[PBE+U] GdCr₆Sn₆ (Cmmm) (remark: another spin order may be lower): total magnetic moment = 1.52 μB/formula unit
[GGA-PBE] KZnAl₃Ge (Cmcm): magnetic moment per formula unit = 0.00 μB
[GGA-PBE] TiH3 (Fm-3m): magnetic moment = 0.00 μB/formula unit
[r²SCAN+rVV10] InTe (P6₃/mmc): total spin moment = 0.00 μB/formula unit
[r²SCAN+rVV10] TlNbI3Br3 (R3): net moment per formula unit = 0.00 μB
[r²SCAN+rVV10] NiGaSbS₄ (P4̄2m): net magnetic moment = 0.00 μB/formula unit
[GGA-PBEsol] MoCrB4 (P6/mmm): net moment per formula unit = 0.00 μB
[r²SCAN] Y₂CoNiGa₄ (Amm2): net magnetic moment = 0.00 μB per formula unit
[r²SCAN] CdPdCl₆ (R3): magnetic moment per formula unit = 0.00 μB
[r²SCAN] Sr3CdIrO6 (R-3c): net moment per formula unit = 1.00 μB
[r²SCAN] Be3Mn3Se4Te2 (P3m1) (remark: not the ground state): magnetic moment = 14.95 μB/formula unit
[HSEsol] MnFe₂PdNi₂ (P4mm) (remark: doubtful: it relaxed to a cell whose proportions differ from the given one's by over 8%; another spin order may be lower): magnetic moment = 12.92 μB/formula unit
[r²SCAN+rVV10] Pt₄AgGe (P1̄): magnetic moment per formula unit = 0.00 μB
[r²SCAN] Mo₆Ru₃PtN₂ (P6̄m2): magnetic moment per formula unit = 0.00 μB
[r²SCAN+rVV10] HgGa4Sb4Te (R3m): total spin moment = 0.00 μB/formula unit
[GGA-PBE] Ni₅Co₄S₈ (F4̄3m): total spin moment = 0.00 μB/formula unit